Calculated properties

orthorhombic CaSn₂O₄ [Imma], Ga substituting for Sn (Ga_Sn) (6-fold site), 1 in 8 by DFT-PBEsol → energy of substitution 0.14 eV
tetragonal TiNbMoGa [P4mm] by DFT-PBEsol → B0 175 GPa
NbPtZn [P63/mmc] by DFT-r2SCAN → EFG tensor eigenvalue Vzz for Zn 2.39 ×10²¹ V/m², EFG asymmetry (Zn) 0.00, absolute value of the nuclear quadrupole coupling constant of zinc 7.05 MHz, frequency of the uppermost Zn NQR line 2.11 MHz
Sc3MgPt2 [P4/mmm] by DFT-r2SCAN → Re(ε) at 633 nm -4.5, imaginary part of the dielectric function at 633 nm 12
monoclinic Nb₂SiTe₄ [P2₁/c], Si vacancy (V_Si) by r2SCAN+rVV10 with HSE06 band edges (remark: further charges may be stable) → (2-/-) charge transition level above the VBM 0.36 eV, (2-/-) charge transition level below the CBM 0.01 eV
tetragonal Y₂Cu₂O₅ [P4₂/m] by r2SCAN+U → net magnetic moment μ 0.00 Bohr magnetons per atom
tetragonal MnPtNi₂N [P4/mmm], vanadium substituting for Mn, 1 in 8 by DFT-r2SCAN → DOS near EF (about ±0.4 eV) 0.740 states/eV per atom, spin polarisation near the Fermi level -24.07 %, cell spin magnetic moment 1.69 μB, largest atomic spin magnetic moment 3.315 μB
orthorhombic Rb₂GaAlTe₄ [Fddd] by r2SCAN+rVV10 → Rb 4p orbital occupancy per atom 6.0, band center ε_4p − E_VBM of occupied Rb states -11.38 eV, Ga 4s orbital occupancy per atom 1.1, band center ε_4s − E_VBM of occupied Ga states -6.74 eV, Ga 4p orbital occupancy per atom 1.9, Al 3p orbital occupancy per atom 1.9
triclinic Ag₄TeS₇ [P1] by DFT-PBEsol (remark: doubtful) → mean electronic dielectric constant ε∞ 9.770, static refractive index n(0) averaged over directions 3.126
cubic SrCaAgAu [F4̄3m] by DFT-r2SCAN → interband contribution to ε2 at 0.5 eV 26, interband contribution to ε2 at 0.75 eV 6.4, interband contribution to ε2 at 1 eV 3.4, interband contribution to ε2 at 1.25 eV 3.2, interband contribution to ε2 at 1.5 eV 3.6, interband contribution to ε2 at 2 eV 6.8
NiAs-type PtBi [P6₃/mmc], (101̄0) facet, top layer Bi, then 2 Pt by DFT-r2SCAN → surface energy 0.64 J/m^2
rhombohedral Ca₂IrB [R3m] by DFT-HSE06 (remark: doubtful: it includes the strain energy of another functional's geometry) → heat of formation -0.39 eV atom⁻¹
triclinic NbI₅ [P1̄] by r2SCAN + spin-orbit coupling → valence-band spin-splitting energy 0.00 meV, spin-splitting coefficient αVB 0.00 eV Å, magnitude of the conduction-band spin splitting 0.00 meV, linear spin-splitting coefficient of the conduction band 0.00 eV Å
tetragonal SmSF(001)/cubic zinc selenide (110) junction by r2SCAN+rVV10 with HSE06 band edges (remark: 4f levels left out) → VBO (SmSF relative to ZnSe) -1.20 eV, CBO (SmSF relative to ZnSe) -1.51 eV
Pb0.25Mn0.75S [Fm-3m], random alloy by r2SCAN+rVV10 → enthalpy of mixing 77.7 meV atom⁻¹, symmetric Margules parameter W 0.828 eV per shared site, density 5.30 g cm⁻³, departure of the cell volume from Vegard's law (positive if larger) 2.6 %
amorphous Si₂₀.₅B₈Ti₆.₂O₆₅.₃ by r2SCAN+rVV10 (remark: a learned potential made the glass) → glass-limit thermal conductivity at 300 K from Cahill's formula 0.92 W/mK, high-temperature k_min from the Cahill model 1.0 W/mK, longitudinal sound velocity 5.00 km s⁻¹, shear sound velocity 3.00 km s⁻¹
ScCu4In [F-43m], electrons by r2SCAN + spin-orbit coupling (remark: The undoped crystal's own electrons and holes change the coefficient by 10 μV/K or more up to 10²⁰ per cm³ at 300 K, up to 10²⁰ at 600 K and up to 10²⁰ at 900 K, and the second set's often at heavier doping and lower temperature too. Those values, of which some even have their sign reversed, hang on the overlap, and on giving electrons and holes the same relaxation time. r2SCAN can close a real gap. HSE06 gives these bands no gap) → peak thermoelectric power factor per relaxation time at 300 K 6.0 ×10¹⁰ W/(m K² s), peak thermoelectric power factor per relaxation time at 600 K 20 ×10¹⁰ W/(m K² s), peak thermoelectric power factor per relaxation time at 900 K 33 ×10¹⁰ W/(m K² s)
cubic barium zirconate (110) grown on monoclinic barium bismuthate (010), fit 3 by r2SCAN+rVV10 → interfacial work of separation 2.32 J/m^2, minimum interfacial distance 2.06 Å, interfacial dipole energy -0.225 eV
monoclinic PdCo₂Sn₄ [C2/m], +1.6% biaxial strain in the (100) plane by MACE-MPA-0 (machine-learned potential) → E_strain 5.234 meV atom⁻¹, average in-plane stress (tensile positive) 2.719 GPa
cubic double perovskite Rb₂NaBiF₆ by DFT-r2SCAN → F 2p orbital occupancy per atom 5.7, band center ε_2p − E_VBM of occupied F states -2.66 eV
tetragonal MgRhIn₅ [P4/mmm] by DFT-r2SCAN → reflectance dip wavelength 400 nm, minimum reflectance of the dip 63 %
cubic Na₂S, F substituting for S (F_S), in the growth that favours it most by r2SCAN with HSE06 band edges → defect formation enthalpy with the Fermi energy at midgap 0.20 eV
orthorhombic SrCaRh [Pmma] by DFT-r2SCAN → product of resistivity and electron mean free path along the least favourable axis 65.7 ×10⁻¹⁶ Ω m²
hexagonal LaIr₆Sn₄ [P6̄m2] by DFT-r2SCAN (remark: metallic, and in good metals electrons carry most of the heat) → Pugh's ductility index (B/G) 3.15, longitudinal elastic wave velocity (vl) 4.33 km s⁻¹, transverse sound velocity 2.04 km s⁻¹, average sound velocity 2.30 km s⁻¹, θD 258 K, minimum lattice thermal conductivity κ_min 0.67 W/mK